Computed values

With r2SCAN+U, we obtain for Ni2Mn3Nb(PO4)6 in P1 an electric field gradient V_zz at Nb of 2.80 ×10²¹ V/m², an electric field gradient asymmetry η at the niobium nucleus of 0.59, a Nb quadrupolar coupling magnitude of 21.7 MHz and a highest nuclear quadrupole resonance frequency of niobium of 3.51 MHz. Calculations on Ba2PdIn7 in P-4m2 with DFT (r2SCAN) yield an electric field gradient V_zz at Ba of -2.81 ×10²¹ V/m², an electric field gradient asymmetry η at the barium nucleus of 0.46, a Ba quadrupolar coupling magnitude of 16.0 MHz and a highest nuclear quadrupole resonance frequency of barium of 8.30 MHz. Calculations on MnBr2·4H2O in P2_1/c with r2SCAN+U+rVV10 yield an electric field gradient V_zz at Mn of 0.68 ×10²¹ V/m², an electric field gradient asymmetry η at the manganese nucleus of 0.81, a Mn quadrupolar coupling magnitude of 5.46 MHz and a highest nuclear quadrupole resonance frequency of manganese of 1.49 MHz. Calculations on ZrRhAu2 in I-4m2 with DFT (r2SCAN) yield an electric field gradient V_zz at Zr of -2.09 ×10²¹ V/m², an electric field gradient asymmetry η at the zirconium nucleus of 0.00, a Zr quadrupolar coupling magnitude of 8.91 MHz and a highest nuclear quadrupole resonance frequency of zirconium of 2.67 MHz.